Task: estimate the r²SCAN result for VIr (Cmmm).
Answer: cell volume V 219.0 Å³, number of formula units Z 8 and volume per atom 13.69 Å³